Calculations on Mn4GeSi3 in Pm, no. 6 with Meep, on r²SCAN yield a contrast for dense lines and spaces on the mask of 92.9 % and a mask-induced best-focus difference between two pitches of 7.4 nm.

Calculations on Sc3IrAl3Si2 in P-62m, no. 189 with Meep, on r²SCAN yield a contrast for dense lines and spaces on the mask of 92.9 % and a mask-induced best-focus difference between two pitches of 7.7 nm.

With Meep, on r²SCAN+rVV10, we obtain for ZnAl2Si in P4/mmm, no. 123 a contrast for dense lines and spaces on the mask of 93.4 % and a mask-induced best-focus difference between two pitches of 19.2 nm.

Calculations on BaZn3Al2 in P6/mmm with Meep, on r²SCAN yield a contrast for dense lines and spaces on the mask of 94.3 % and a mask-induced best-focus difference between two pitches of 19.4 nm.